compound & space group & case & functional & mean lateral strain ε_lat [%] \\
\hline
Ag1 F7 In2 & R-3m & uniaxially strained by -1.5% along [0001] & DFT-HSE06 & 0.359 \\
Nb1 S5 Se1 Sn2 & P3m1 & uniaxially strained by -0.75% along [11-20] & r²SCAN+rVV10 & 0.187 \\